Calculations on KEuPSe4 (space group P21/m) with r²SCAN yield a unit cell volume of 414.8 Å³ and a number of formula units Z of 2.